{"formula": "monoclinic Ca₅MnS₆", "sg": "C2/m", "case": "at 300 K", "xc": "r2SCAN", "lattice thermal conductivity (a) [W/(m K)]": 3.7, "lattice thermal conductivity (b) [W/(m K)]": 3.4, "lattice thermal conductivity (c) [W/(m K)]": 3.7}
{"formula": "trigonal YMgCuP₂", "sg": "P3m1", "case": "at 300 K", "xc": "r2SCAN", "lattice thermal conductivity (a) [W/(m K)]": 2.9, "lattice thermal conductivity (b) [W/(m K)]": 2.9, "lattice thermal conductivity (c) [W/(m K)]": 1.5}
{"formula": "CrVF6", "sg": "R-3", "case": "at 600 K", "xc": "r2SCAN+U", "lattice thermal conductivity [W/(m K)]": 6.3, "isotopically pure lattice thermal conductivity [W/(m K)]": 6.3, "lattice thermal conductivity in 100 nm grains [W/(m K)]": 5.3, "lattice thermal diffusivity [mm²/s]": 1.9, "isochoric heat capacity [MJ/(m³ K)]": 3.25, "heat capacity weighted anharmonic linewidth percent of frequency": 4.1}
{"formula": "tetragonal SmBi₂O₄Br", "sg": "P4/mmm", "case": "at 300 K", "xc": "r2SCAN", "lattice thermal conductivity [W/(m K)]": 6.9, "isotopically pure lattice thermal conductivity [W/(m K)]": 6.9, "lattice thermal conductivity in 100 nm grains [W/(m K)]": 4.7, "lattice thermal diffusivity [mm²/s]": 3.4, "isochoric heat capacity [MJ/(m³ K)]": 2.00, "heat capacity weighted anharmonic linewidth percent of frequency": 2.8}